First-principles data

Compound  Case  Functional  Charge-carrier drift mobility μ at a temperature of 300 K [cm² V⁻¹ s⁻¹]  Density-of-states-weighted mobility at 300 K [cm² V⁻¹ s⁻¹]  Diffusion coefficient D at 300 K [cm²/s]  Momentum scattering time (300 K) [fs]  Acoustic-mode share of the electrical resistance to the nearest 5 per cent  Conductivity effective mass at 300 K [m_e]
InGaO₃ II  CB electrons  PBEsol on HSE06 bands  360  42  9.3  50  0.00  0.25